DFT results

When Co2FeAl (Fm-3m) is calculated with DFT (PBEsol), the spin-resolved plasma frequency (majority channel) is 5.2 eV, the majority-spin density of states at the Fermi level is 0.21 per eV per atom, the λ (majority spin) is 0.15, the spin-resolved λtr for the majority channel is 0.16, the minority-spin plasma energy is 0.90 eV and the density of states at the Fermi energy in the minority spin channel is 0.045 per eV per atom.
When L10 GaMn (P4/mmm, No. 123) is calculated with DFT (PBEsol), the plasma frequency per spin channel is 2.7 eV, the DOS at EF per spin channel is 0.22 per eV per atom, the electron–phonon coupling constant λ for each spin channel is 0.25 and the transport electron-phonon coupling constant for each spin channel is 0.25.